Simulation summary

1. SrPdAuAsSb [P4/nmm, tetragonal]: r2SCAN+SOC volume of the unit cell (10 atoms) 228.3 Å³
2. Mo₂NbVSe₈ [Pmm2, orthorhombic]: HSE06+D3(BJ) unit-cell volume (12 atoms) 230.2 Å³
3. MgLaCuP₂ [P3m1, trigonal]: PET-OMAD-S (machine-learned potential) unit cell volume (Z = 1) 99.59 Å³, volume per atom 19.92 Å³
4. rock-salt rubidium bromide: r2SCAN+rVV10 unit cell volume 321.0 Å³, number of atoms in the cell 8
5. YAl₃B₂N₆ [P3m1, trigonal]: PET-MAD-S 1.6 (machine-learned potential) volume of the unit cell (Z = 1) 120.7 Å³
6. Pb₂Se₃ [R-3m, rhombohedral]: vdW-DF3-opt1 unit cell volume (hexagonal axes, Z = 3) 407.2 Å³, volume per atom 27.15 Å³
7. Cs₂TeCl₄I₂ [I4/mmm, tetragonal]: DFT (PBEsol) volume of the unit cell 644.2 Å³, number of atoms in the cell 18
8. CSe₂ (carbon diselenide) [Pnma, orthorhombic]: rVV10 conventional cell volume 337.5 Å³, number of atoms in the cell 12
9. HgF₂·H₂O [P2₁/c, monoclinic]: r2SCAN+rVV10 unit-cell volume (48 atoms) 487.2 Å³
10. RbBaAsSe₄ [Pnma, orthorhombic]: r2SCAN+rVV10 cell volume V (Z = 4) 914.2 Å³, volume per atom 32.65 Å³
11. Sc₄RhCo₂Hg [R-3m, rhombohedral]: MACE-MPA-0 (machine-learned potential) cell volume V (hexagonal axes, Z = 3) 414.1 Å³, volume per atom 17.26 Å³
12. CaPd2Ge2 [I4/mmm]: MACE-MPA-0 (machine-learned potential) unit cell volume (Z = 2) 192.3 Å³
13. HfTi2O [Cmmm]: DFT (r2SCAN) unit cell volume (Z = 2) 116.0 Å³
14. SrS₂ (strontium disulfide) [I4/mcm, tetragonal]: DFT (r2SCAN) cell volume V (Z = 4) 288.7 Å³
15. CuFeIrO₆ [P-31c, trigonal]: r2SCAN+U unit-cell volume (18 atoms) 184.3 Å³
16. ordered WS₀.₇₅Se₁.₂₅ [P3m1, trigonal]: PBE+D3(BJ) cell volume V 226.6 Å³, number of atoms in the cell 12